Calculated properties

NiP3 (Im-3) by r2SCAN -> unit cell volume (32 atoms) 473.6 Å³
tetragonal PtRhNiAl₃ (I4/mmm, No. 139) by r2SCAN -> cell volume V 314.6 Å³, number of atoms in the cell 24
tetragonal AgTlS₂ (P4̄m2, No. 115) by CAM-B3LYP -> unit cell volume (4 atoms) 103.6 Å³, volume per atom 25.91 Å³
YPt3Sb (I4mm) by r2SCAN -> volume of the conventional unit cell 201.8 Å³, number of formula units Z 2
tetragonal Ag₂HgI₄ (P4̄2m, No. 111) by PBEsol -> volume of the unit cell (7 atoms) 253.4 Å³
monoclinic IrPtCo₆Ni₂ (Pm, No. 6) by GAM -> conventional cell volume 121.9 Å³, number of atoms in the cell 10, volume per atom 12.19 Å³
rhodonite (MnSiO3) (P-1) by r2SCAN+U -> unit cell volume 582.5 Å³, number of formula units Z 10
triclinic Ag₂Cd₂In₂TeSe₅ (P1, No. 1) by r2SCAN -> cell volume 352.1 Å³, number of formula units Z 1
orthorhombic TiMo₃Se₆Te₂ (Imm2, No. 44) by rev-vdW-DF2 -> unit cell volume (24 atoms) 526.1 Å³
NiNb3N4 (Immm) by r2SCAN -> conventional cell volume (Z = 4) 356.2 Å³, volume per atom 11.13 Å³
LaMo2SbO9 (C2/c) by r2SCAN -> cell volume V 1779 Å³, number of formula units Z 8, volume per atom 17.11 Å³
tetragonal GdScSi (I4/mmm, No. 139) by PBE -> cell volume V 278.5 Å³, number of atoms in the cell 12
monoclinic Ca₂PbZrO₆ (P2₁/c, No. 14) by r2SCAN -> unit cell volume (20 atoms) 265.4 Å³
orthorhombic Ti₄RhPd (Cmmm, No. 65) by r2SCAN -> cell volume 186.8 Å³, number of formula units Z 2
hexagonal Cu₆AlSn (P6̄m2, No. 187) by r2SCAN -> unit-cell volume 104.4 Å³, number of atoms in the cell 8
monoclinic CaVCl₅ (C2/c, No. 15) by PET-OMat-S (machine-learned potential) -> unit cell volume (Z = 4) 744.5 Å³
hexagonal ScAuSi (P6̄m2, No. 187) by PET-OMAD-S (machine-learned potential) -> unit-cell volume (Z = 2) 103.3 Å³
tetragonal BaZnAg₃ (I4mm, No. 107) by PET-OMat-S (machine-learned potential) -> cell volume V 248.6 Å³, number of atoms in the cell 10
hexagonal Zr₃AuGa₅ (P6̄2m, No. 189) by PBEsol -> volume of the conventional unit cell (9 atoms) 157.5 Å³
Nb2MoRu4Ir (P4/mmm) by BEEF-vdW -> conventional cell volume (Z = 1) 121.8 Å³, volume per atom 15.22 Å³
orthorhombic HfTiO₄ (Pmc2₁, No. 26) by PBEsol -> conventional cell volume 219.7 Å³, number of atoms in the cell 12, volume per atom 18.31 Å³
AuCu3-type YIn₃ (Pm3̄m, No. 221) by PET-MAD-S 1.6 (machine-learned potential) -> unit cell volume (4 atoms) 98.15 Å³
orthorhombic Sr₃WN₄ (Pbca, No. 61) by r2SCAN -> cell volume 1190 Å³, number of atoms in the cell 64
tetragonal Cu₄MnSe₄ (I4̄2m, No. 121) by PET-OMat-S (machine-learned potential) -> cell volume (Z = 2) 355.9 Å³
monoclinic LiAsSe₂ (Cc, No. 9) by HSE06 -> unit cell volume 363.5 Å³, number of atoms in the cell 16
triclinic BaCa₃W₂O₆F₈ (P1, No. 1) by PET-OMAD-S (machine-learned potential) -> cell volume V 285.3 Å³, number of atoms in the cell 20
tetragonal Zr₄AuAs (P4/mcc, No. 124) by PBEsol -> volume of the unit cell (12 atoms) 238.6 Å³
tetragonal CuBe₂BSe₄ (I4̄2m, No. 121) by r2SCAN -> unit cell volume 272.5 Å³, number of atoms in the cell 16
Na3BSe2S (Cc) by PET-OMat-S (machine-learned potential) -> conventional cell volume (28 atoms) 661.6 Å³, volume per atom 23.63 Å³
cubic AgAu₂Sn (F4̄3m, No. 216) by PBE -> cell volume 315.3 Å³, number of formula units Z 4
cubic SiPb (Pm3̄m, No. 221) by PW91 -> conventional cell volume 48.25 Å³, number of atoms in the cell 2
Sn2Si3 (Imm2) by HSE06 -> unit-cell volume (20 atoms) 509.2 Å³, volume per atom 25.46 Å³